Calculated properties

r2SCAN+rVV10 gives Cu3SiTe4 in I-42m an atomic volume of 25.2 Å3/atom.

r2SCAN+D3(BJ) gives the point defect Zn_{Ga} (next to 1 In and 3 Se) in In4Ga2TeSe5 in P3m1 (substitution level 1/6) (remark: doubtful) a total spin magnetic moment of the cell of 0.125 Bohr magnetons and a maximum spin magnetic moment on a single atom of 0.016 Bohr magnetons.

r2SCAN+rVV10 gives a (100)-oriented Mg(NH3)(H5BN)2 surface in P2_1/c (terminated by half a layer of H over N, from the bulk band edges) a surface electron affinity (EA) of -0.22 eV.

r²SCAN gives Cu6Au2Zn in C2/m a 450 nm reflectance of 59 %, a 550 nm reflectance of 65 %, a 633 nm reflectance of 74 % and a 650 nm reflectance of 76 %.

r²SCAN gives AgNi2AlO4 in I-42m ((110)-plane biaxial strain: +1.2%) a lowest optical phonon frequency at Γ (imaginary shown as negative) of 57.84 cm-1.

r²SCAN gives Y2IrAgC in P4/mmm a G of 62.9 GPa, a Young's modulus of elasticity of 161 GPa, a Poisson's coefficient ν of 0.28, a density of 8.40 g cm⁻³, an inverse volume compressibility of 115 GPa and an elastic anisotropy (universal index) of 1.8.

r²SCAN gives NaPd5As2 in Immm a Pd 4d orbital occupancy per atom of 9.2, a centroid of the occupied Pd 4d PDOS (EF = 0) of -3.06 eV, an As 4s orbital occupancy per atom of 1.6, a centroid of the occupied As 4s PDOS (EF = 0) of -11.97 eV, an As 4p orbital occupancy per atom of 3.5 and a centroid of the occupied As 4p PDOS (EF = 0) of -4.56 eV.

r²SCAN gives ZnGaAsPo in R3m a compression modulus of 54 GPa.

HSE gives Mn2Fe4PdNi5 in P2/m a near-Fermi-level density of states (DOS, window half-width ≈ 0.4 eV) of 0.370 states/eV per atom, a degree of spin polarisation around EF of -39.20 % and a maximum spin magnetic moment on a single atom of 3.824 Bohr magnetons.

r²SCAN gives ordered Mg1.5Zn0.5Sn in Ibam a density of states at the Fermi level with spin-orbit coupling of 0.28 per eV per atom.

r2SCAN+rVV10 predicts that C14H14IN3O2 in P-1 has an I-site Vzz of 130 ×10²¹ V/m², an electric field gradient asymmetry η at the iodine nucleus of 0.06, an I NQCC (absolute value) of 2156 MHz and a highest I NQR frequency of 646 MHz.

r²SCAN gives YMgGe in I4/mmm a mean imaginary dielectric constant ε₂ due to interband transitions at wavelengths of 800 to 2500 nm of 21.